Computed values

PBEsol+DMFT predicts that Co2VSi2 in I4/mmm, No. 139 has a coefficient of the T-linear term in the electronic heat capacity of 13.015 mJ/(mol K²).
PBEsol+DMFT gives V4FeIr5 in P4/mmm, No. 123 a coefficient of the T-linear term in the electronic heat capacity of 57.50 mJ/(mol K²).